DFT results

| formula | symmetry | functional | result |
|---|---|---|---|
| Mg-Ag compound MgAg | No. 221 | EAM (force field) | volume of the conventional unit cell (2 atoms) 39.34 Å³ |
| Ba4Ru3O10 (barium ruthenium oxide) | No. 64 | BLYP | volume of the conventional unit cell (68 atoms) 1072 Å³ |
| AcCuTeO6 | P312 | SevenNet-l3i5 (machine-learned potential) | volume of the conventional unit cell 125.3 Å³; number of formula units Z 1 |
| Ca3Ta2O3Te4 | No. 173 | OFR2 | volume of the conventional unit cell 541.0 Å³; number of formula units Z 2 |